Simulation summary

Task: estimate the DFT (PBEsol) result for trigonal TaNb$_{2}$WCo$_{8}$ [P3m1].
Answer: conventional cell volume 144.8 Å³, number of formula units Z 1 and volume per atom 12.07 Å³

Task: estimate the r2SCAN0+SOC result for tetragonal Ca$_{2}$MgNAs [P4/mmm].
Answer: conventional cell volume 95.03 Å³, number of atoms in the cell 5 and volume per atom 19.01 Å³

Task: estimate the HSE06 hybrid DFT result for orthorhombic ordered PbSe$_{0.6}$Te$_{0.4}$ [Immm].
Answer: conventional cell volume 629.6 Å³, number of atoms in the cell 20 and volume per atom 31.48 Å³

Q: What does r2SCAN meta-GGA give for B19 MoIr?
A: The unit cell volume is 59.12 Å³, the number of formula units Z is 2 and the volume per atom is 14.78 Å³.

Q: What does r2SCAN+U give for orthorhombic FeReO$_{4}$ [P2$_{1}$2$_{1}$2]?
A: The cell volume (12 atoms) is 127.6 Å³.

Q: What does DFT (PBEsol) give for monoclinic WTiSiGe$_{3}$ [Cm]?
A: The unit cell volume is 177.7 Å³, the number of atoms in the cell is 12 and the volume per atom is 14.81 Å³.

Q: What does PET-OMAD-S (machine-learned potential) give for cubic MgAuSb [F$\bar{4}$3m]?
A: The unit cell volume (Z = 4) is 268.6 Å³ and the volume per atom is 22.39 Å³.

Q: What does r2SCAN+rVV10 give for orthorhombic Rb$_{2}$Ni$_{3}$S$_{4}$ [Fmmm]?
A: The unit cell volume (36 atoms) is 776.9 Å³ and the volume per atom is 21.58 Å³.

Q: What does PET-OMat-S (machine-learned potential) give for orthorhombic Cr$_{3}$Fe$_{5}$ [Cmmm]?
A: The unit cell volume (16 atoms) is 175.2 Å³.

Task: estimate the HSE06 hybrid DFT result for tetragonal Ba$_{3}$TiO$_{5}$ [P4/ncc].
Answer: cell volume V 653.4 Å³ and number of formula units Z 4

Q: What does r2SCAN meta-GGA give for Ir2Co3Ag [P3m1]?
A: The volume of the unit cell (Z = 1) is 79.87 Å³ and the volume per atom is 13.31 Å³.

Q: What does r2SCAN meta-GGA give for tetragonal SnS$_{3}$ [P4/mmm]?
A: The unit-cell volume (4 atoms) is 82.26 Å³.